N2ScTi2 [C2/m] by r²SCAN => magnetic moment per formula unit 0.00 μB